Mo3Au5 (Pmm2) was studied in PET-OMat-S (machine-learned potential), where its conventional cell volume (8 atoms) equals 137.8 Å³.